1. hexagonal LiTaO2 (P63/mmc): r2SCAN with spin-orbit coupling VBM spin splitting (r2SCAN) 0.000 meV, r2SCAN k-linear spin-splitting coefficient at the VBM 0.00 eV Å, Rashba-like share of the spin pattern at the top of the valence band (r2SCAN meta-GGA) 0.00 %, r²SCAN spin-splitting energy ΔE at the CBM 0.000 meV, r2SCAN k-linear spin-splitting coefficient at the CBM 0.00 eV Å